Compound & Symmetry & System & Functional & Remark & Result \\
\hline
CuZr2N3 & Pnma & - & r²SCAN & - & magnetic moment per atom 0.0 Bohr magnetons per atom \\
LaAuZn2 & Cmcm & - & r²SCAN & metallic, and in good metals electrons carry most of the heat & K/μ 3.09; longitudinal wave velocity 3.52 km/s; shear sound velocity 1.67 km/s; average sound velocity 1.88 km/s; Debye temperature 204 K; κ_min 0.51 W/mK \\
β-Ga2O3 & C2/m & Hf_Ga-Li_Ga pair & PBE0 & - & pairing energy for Hf_Ga^{+} + Li_Ga^{+} → (Hf_Ga–Li_Ga)^{2+} (positive means attraction) -0.17 eV; pairing energy for Hf_Ga^{+} + Li_Ga^{0} → (Hf_Ga–Li_Ga)^{+} (positive means attraction) 0.22 eV; pairing energy for Hf_Ga^{+} + Li_Ga^{-} → (Hf_Ga–Li_Ga)^{0} (positive means attraction) 0.71 eV; pairing energy for Hf_Ga^{+} + Li_Ga^{2-} → (Hf_Ga–Li_Ga)^{-} (positive means attraction) 1.17 eV \\
Mg3Ru3Ge2Si & P-62m & - & r²SCAN & metallic, and in good metals electrons carry most of the heat & K/μ 2.08; longitudinal wave velocity 5.92 km/s; shear sound velocity 3.21 km/s; average sound velocity 3.58 km/s; Debye temperature 433 K; κ_min 1.1 W/mK \\
BaSrMgSi2O7 & P21 & V_O defect, at (0.24, 0.69, 0.13) on Wyckoff site 2a, growth optimized to form this defect & r2SCAN with HSE06 band edges & further charges may be stable & midgap formation energy 1.18 eV \\
Fe2Zn & P-3m1 & - & r2SCAN with spin–orbit coupling & - & spin magnetization 1.52 T \\
MgBeSi2As4 & I-4 & - & HSE06 with spin–orbit coupling & - & σ/τ at zero doping and T = 900 K 0.00019 ×10¹⁸ per Ω m s \\
Pb2NdAl3O8 & Pn-3m & - & r²SCAN & - & highest phonon frequency ω_max 980 cm-1; mean vibrational frequency 372 cm-1; Debye temperature ΘD based on the mean phonon frequency ⟨ω⟩ 713 K; largest frequency gap in the phonon band structure 117 cm-1; vibrational energy at 0 K 69.1 meV/atom; constant-volume specific heat capacity at 298 K 0.340 J g⁻¹ K⁻¹ \\
Pnma Sb2Se3(100) on P21/c XeF4(10-2) & - & - & r2SCAN+rVV10 & - & work of separation (WoS) 1.11 J/m²; shortest film–substrate distance 1.93 angstrom; interfacial dipole energy -2.58 eV \\
Bi3ScS6 & P21/m & - & HSE & - & calculated Eg 2.0 eV \\
4H-SiC & - & N_C-S_C pair & HSE & - & (3+/2+) thermodynamic transition level above the valence band edge 2.01 eV; (3+/2+) thermodynamic transition level below the conduction band edge 1.13 eV; (2+/+) thermodynamic transition level above the valence band edge 2.06 eV; (2+/+) thermodynamic transition level below the conduction band edge 1.08 eV; (+/0) thermodynamic transition level above the valence band edge 3.07 eV; (+/0) thermodynamic transition level below the conduction band edge 0.07 eV \\
2H-WSe2 & - & Ti_i defect & r2SCAN+rVV10 with HSE06 band edges & further charges may be stable & zero-phonon transition energy for hole capture by the q = +1 defect 0.88 eV; Franck–Condon shift for hole capture at charge +1 0.06 eV; peak emission energy Eem for hole capture at charge +1 (if radiative) 0.82 eV; photoluminescence linewidth at room temperature for recombination of a valence-band hole with the defect in charge state +1 0.13 eV \\
ordered ZnSn0.5Ge0.5P2 & I-4 & holes in the valence band & HSE06 with spin–orbit coupling & - & maximum S²σ/τ at room temperature 15 ×10¹⁰ W/(m K² s); maximum S²σ/τ at 600 K 43 ×10¹⁰ W/(m K² s); maximum S²σ/τ at 900 K 76 ×10¹⁰ W/(m K² s) \\
Y3MgAg4 & P4/mmm & - & r²SCAN & - & L* (CIELAB colour) 70; CIE a* 7; CIELAB yellow-blue coordinate b* -2; C*ab 7 \\
B2 CoSi & - & +1% strain applied along the [001] axis & r²SCAN & - & magnetic moment per atom 0.5 Bohr magnetons per atom \\
Ca4ZnAg & I422 & - & GGA-PBEsol & doubtful: the cell and its end members may not have kept one structure & ΔE_mix vs. I4/mcm Ca2Ag and I4/mcm Ca2Zn 1.454 meV/atom \\
ferrobustamite (Ca5FeSi6O18) & - & - & r2SCAN+U & - & elastic stiffness constant C24 15.6 GPa; elastic stiffness constant C25 -4.1 GPa; elastic stiffness constant C26 0.6 GPa; elastic stiffness constant C34 -7.4 GPa; elastic stiffness constant C35 -3.3 GPa; elastic stiffness constant C36 -0.7 GPa \\
KIO2F2 & Pca21 & (100) surface, 4.1 Å film & GGA-PBEsol & - & surface electron affinity (EA) 2.9 eV \\
BaCaMgSbP & Cmc21 & Al on Mg's site, in the growth that favours it most & r2SCAN+rVV10 with HSE06 band edges & - & midgap formation energy 0.25 eV \\
ZrPd4Pt3 & Immm & - & r²SCAN & - & resistivity–mean free path product along the worst axis 19.7 ×10⁻¹⁶ Ω m² \\
Na3Ag2SbO6 & C2/m & - & r²SCAN & - & formation energy -1.2 eV atom⁻¹ \\
VAg5 & P2/m & at 6 GPa & r²SCAN & - & calculated Eg 0.0 eV \\
Ru on 6H-SiC(000-1) & - & - & r2SCAN with HSE06 band edges & this method failed its lab check & Schottky barrier to the conduction band 1.08 eV; Schottky barrier to the valence band 1.83 eV \\
CuAuSe4 & P21/m & - & HSE06 with spin–orbit coupling & - & σ/τ at zero doping and T = 300 K 8.2e-05 ×10¹⁸ per Ω m s; σ/τ at zero doping and T = 600 K 0.031 ×10¹⁸ per Ω m s; σ/τ at zero doping and T = 900 K 0.29 ×10¹⁸ per Ω m s \\
Ta2Nb2CN & P3m1 & - & HSE & - & calculated Eg 0.0 eV \\
La2Zn4Ga3Sn & P-4m2 & - & r²SCAN & - & real relative permittivity (n² − k²) at 633 nm -1.0; ε2 at 633 nm 28 \\
Mn3B4 & Immm & V_Mn^{0} defect, Wyckoff 2a, (x, y, z) = (0, 0, 0), Mn-rich chemical potentials & r²SCAN & - & unrelaxed E_form 2.29 eV; change in total magnetic moment -3.7 Bohr magnetons \\
ordered RbIn0.5Ga0.5F3 & R-3 & - & r²SCAN & - & effective mass of conduction electrons within the a–b plane 0.78 m_e; electron effective mass me* along the c direction 1.8 m_e \\
HfSiO4 & I41/amd & vacancy of O next to a vacancy of Si & HSE & v_O–v_Si can rearrange into a lower defect & (2-/3-) thermodynamic transition level above the valence band edge 6.13 eV; (2-/3-) thermodynamic transition level below the conduction band edge 1.11 eV \\
BaCd2 & Fd-3m & - & r²SCAN & - & electronic density of states near the Fermi level (within about 0.2 eV) 0.935 states/eV per atom; direction-averaged Drude plasma frequency 4.206 eV; (ρλ)_avg over directions 13.59 10⁻¹⁶ Ω m² \\
orthorhombic LiCuVO4 & - & - & PBE0 & - & high-frequency relative permittivity 4.10 \\
LaOs2Al2B & P4/mmm & - & HSE & - & volume 17 Å3/atom \\